Simulation summary

SnGe<sub>2</sub>SeTe<sub>2</sub> in Cm / DFT (PBEsol) / unit cell volume 314.1 Å³ / number of formula units Z 2 / volume per atom 26.18 Å³
SnPbTi<sub>2</sub>O<sub>6</sub> in I4mm / WC / unit cell volume (20 atoms) 259.3 Å³
In<sub>2</sub>AlGaO<sub>6</sub> in R3 / PBEsol+D3(BJ) / unit cell volume (hexagonal axes) 321.0 Å³ / number of formula units Z 3
TaTiHf<sub>3</sub>NbSi<sub>4</sub> in Pm / r2SCAN meta-GGA / unit cell volume 166.9 Å³ / number of atoms in the cell 10 / volume per atom 16.69 Å³
Ba<sub>3</sub>GeS<sub>4</sub>O in R3m / DFT (PBEsol) / unit cell volume (hexagonal axes, 27 atoms) 748.5 Å³ / volume per atom 27.72 Å³
MgBe<sub>2</sub>Te<sub>3</sub> in Cmc2<sub>1</sub> / r2SCAN+rVV10 / unit cell volume (Z = 4) 618.0 Å³
W<sub>2</sub>Si in Fddd / MACE-MPA-0 (machine-learned potential) / unit cell volume (Z = 16) 692.4 Å³
Ta<sub>3</sub>Co<sub>4</sub>Ge<sub>4</sub> in Immm / DFT (PBEsol) / unit cell volume (Z = 2) 297.3 Å³
IrRh<sub>3</sub>Al<sub>12</sub> in Imm2 / DFT (PBEsol) / unit cell volume 485.1 Å³ / number of formula units Z 2
Sr<sub>2</sub>HfSnO<sub>6</sub> in Fm-3m / r2SCAN meta-GGA / unit cell volume 545.3 Å³ / number of atoms in the cell 40
CuNiIn<sub>3</sub> in P3m1 / DFT (PBEsol) / unit cell volume 89.74 Å³ / number of atoms in the cell 5
Rb2HgSe2 in I4/mmm / r2SCAN meta-GGA / unit cell volume 424.4 Å³ / number of atoms in the cell 10